DFT results

Crystal  Space group  Method  Result
PdIn2Se4  P4/mcc  r2SCAN+rVV10  cell volume per atom 25.8 Å³/atom
tetragonal Ti-Co-In compound Ti3Co2In  P4/mmm  r²SCAN  ρλ along the worst axis 61.2 ×10⁻¹⁶ Ω m²
tetragonal V-Fe-Ni compound VFe2Ni9  P4/mmm  r²SCAN  bulk elastic modulus 221 GPa
tetragonal AlAsO4  I-4  r²SCAN  C11 59.0 GPa; C12 -14.0 GPa; C13 17.8 GPa; C33 52.4 GPa; C44 16.2 GPa; C66 19.0 GPa